At the r2SCAN meta-GGA level, Ni5 Pt6 Sb1 [Immm] shows a resistivity–mean free path product along the worst axis of 14.2 ×10⁻¹⁶ Ω m² and a transport spin polarisation of 62 %.
At the r2SCAN meta-GGA level, Ba2 Pd1 [Pnma] shows an absorptive part of the interband relative permittivity at 3 eV of 10 and an absorptive part of the interband relative permittivity at 5 eV of 3.6.
At the r2SCAN meta-GGA level, Fe1 Rh1 Ru1 Si1 [F-43m] shows an average Fe Bader charge of 0.74 e, an average Ru Bader charge of -0.59 e, an average Rh Bader charge of -0.71 e and an average Si Bader charge of 0.56 e.
At the r2SCAN+rVV10 level, Sr2IrP [Amm2] shows an average Sr Bader charge of 1.31 e, an average Ir Bader charge of -1.47 e and an average P Bader charge of -1.16 e.
At the r2SCAN meta-GGA level, Ca2IrCu [Amm2] shows a volume per atom of 22.8 Å^3/atom.
At the r2SCAN+rVV10 with HSE06 band edges level, the BaSe (100)/Ca2Ge (100) interface shows a ΔE_v (BaSe relative to Ca2Ge) of -2.39 eV and a ΔE_c (BaSe relative to Ca2Ge) of -0.421 eV.
According to r2SCAN meta-GGA, K3PuO4(OH)2·2H2O [P21/c] has a minimum oxygen–hydrogen bond distance d_min of 0.97 Å, a minimum plutonium–oxygen bond distance d_min of 1.86 Å and a minimum potassium–oxygen bond distance d_min of 2.70 Å.
According to r2SCAN meta-GGA, B1 Mn3 [I-4] has a theoretical density of 7.14 g/cm^3, an E_compound − E_competing phases of 88 meV per atom, a cohesive energy (E_coh) of 4.12 eV per atom and a density of states at the Fermi level of 0.46 per eV per atom.
At the r2SCAN meta-GGA level, Mg1 Sn2 Sr1 Zn1 [I-4m2] shows a minimum magnesium–tin bond distance d_min of 2.82 Å, a minimum zinc–tin bond distance d_min of 2.82 Å and a minimum strontium–tin bond distance d_min of 3.61 Å.
According to r2SCAN meta-GGA, Mn1 Mo1 N4 Sr2 [Pmmn] has an E_hull of 20 meV per atom, a cohesive energy (E_coh) of 4.89 eV per atom and a theoretical density of 4.99 g/cm^3.
At the r2SCAN meta-GGA level, Be1 H3 K1 [P21/c] shows an E_hull of 0.0 meV per atom, a cohesive energy (E_coh) of 2.65 eV per atom and a theoretical density of 1.26 g/cm^3.
According to r2SCAN shifted to the HSE06 gap, Ac1 O6 Rh2 [P-31m] has a refractive index for 589 nm light polarised normal to the c axis of 1.76 and a n (E ∥ c, λ = 589 nm) of 2.42.
At the r2SCAN meta-GGA level, Ge1 Mg5 Sc6 [Cmmm] shows a partial DOS of Sc 3d states at E_F per eV and Sc atom of 1.23, a partial DOS of Ge 4s states at E_F per eV and Ge atom of 0.006 and a partial DOS of Ge 4p states at E_F per eV and Ge atom of 0.15.
According to DFT (PBEsol), rock-salt TiN [Fm-3m] has a mean density of states in a window of roughly ±0.2 eV centred on E_F of 0.401 states/eV per atom and an average band velocity magnitude at E_F of 7.327 10⁵ m/s.
At the r2SCAN meta-GGA level, Ag3 F10 Rb4 [I4/mmm] shows an E_f of -2.16 eV per atom.
According to r2SCAN meta-GGA, GaNb3(PO4)6 [R3] has a K_0 of 68 GPa.